Q: What does GGA-PBEsol give for AlB2Ga2N5 (No. 160) (at 6 GPa)?
A: The electron effective mass m* is 0.42 mₑ.

Task: estimate the r2SCAN+rVV10 result for TlGeON (Pca21).
Answer: per-atom electron population of the occupied Tl(6s) states 1.7, occupied Tl 6s band centre relative to the VBM -3.10 eV, per-atom electron population of the occupied Tl(6p) states 0.8, occupied Tl 6p band centre relative to the VBM -2.70 eV, per-atom electron population of the occupied Ge(4s) states 0.7 and occupied Ge 4s band centre relative to the VBM -8.53 eV

Q: What does r2SCAN with HSE06 band edges give for Ru vacancy in LiMg2RuH7 (P63/mmc) (in equilibrium with the phases into which the crystal would decompose) (remark: further charges may be stable)?
A: The formation energy E_f of the defect with charge +2 for a Fermi level at the top of the valence band is -2.50 eV, the formation energy E_f of the defect with charge 0 for a Fermi level at the top of the valence band is 3.11 eV and the formation energy E_f of the defect with charge -2 for a Fermi level at the top of the valence band is 10.18 eV.

Q: What does r2SCAN with HSE06 band edges give for Ti3In on amorphous HfSiO4 (remark: a learned potential made the glass; doubtful)?
A: The Schottky barrier height for holes is 4.762 eV.

Q: What does r²SCAN give for TaNi4Ag (F-43m)?
A: The electronic density of states N(E_F) with SO coupling is 0.63 per eV per atom.

Q: What does r²SCAN give for amorphous Mo68Ni18P14 (remark: a learned potential made the glass; this method failed its lab check)?
A: The total thermal conductivity k (100 K) is 2.31 W/m-K, the total thermal conductivity k (150 K) is 3.30 W/m-K, the total thermal conductivity k (200 K) is 4.24 W/m-K, the total thermal conductivity k (250 K) is 5.16 W/m-K, the total thermal conductivity k (400 K) is 7.92 W/m-K and the total thermal conductivity k (500 K) is 9.78 W/m-K.

Q: What does r2SCAN shifted to the HSE06 gap give for FHfN (No. 14)?
A: The n(0) is 2.23, the high-frequency relative permittivity is 4.99, the 589 nm refractive index is 2.31, the long-wavelength Δn is 0.405, the double refraction for 589 nm light is 0.473 and the V-number is 22.

Q: What does r2SCAN+rVV10 give for AtBa8P5 (No. 82)?
A: The energy separation ΔE to the next valence band is 0.01 eV.

Q: What does PBEsol+U give for NiO2Rb3 (No. 136) (spin-polarized, FM)?
A: The net magnetization is 0.17 Bohr magnetons per atom.

Task: estimate the GGA-PBEsol result for AgAuO2 (Cmcm) (remark: doubtful: it relaxed to a cell whose proportions differ from the given one's by over 8%).
Answer: lowest q = 0 optical phonon frequency ν_opt (minus sign if imaginary) 25.03 cm^-1

Q: What does HSE06 + spin-orbit coupling give for hole transport in PbSnTe2 (No. 160)?
A: The S (300 K, doping 1e+18 cm⁻³) is 226 uV/K, the S (300 K, doping 1e+19 cm⁻³) is 165 uV/K, the S (300 K, doping 1e+20 cm⁻³) is 91 uV/K and the S (300 K, doping 1e+21 cm⁻³) is 23 uV/K.

Task: estimate the r²SCAN result for Al4Rh2Zr5 (No. 55).
Answer: resistivity–mean free path product along the worst axis 76.4 ×10⁻¹⁶ Ω m²

Task: estimate the r2SCAN+rVV10 result for AuFRb2 (No. 62).
Answer: cell volume per atom 30.5 Å3/atom

Q: What does r2SCAN+U give for NiO2Pt (No. 166)?
A: The position of the reflectivity dip is 410 nm and the reflectance at the dip is 24 %.

Task: estimate the r²SCAN result for HfNiRhAu (Pmmm).
Answer: magnitude of the Ni quadrupole coupling constant 11.2 MHz, highest-frequency Ni NQR line 5.83 MHz, V_zz(Rh) -9.24 ×10²¹ V/m² and Rh quadrupolar asymmetry parameter η_Q 0.33

Q: What does HSE06 with independent particles give for BiLi3S3 (No. 148)?
A: The constringence from HSE06 hybrid-functional bands is 9.7, the independent-particle optical dielectric constant from the HSE06 band structure is 6.16 and the absorption coefficient α at λ = 193 nm from the HSE06 band structure is 86.21 per μm.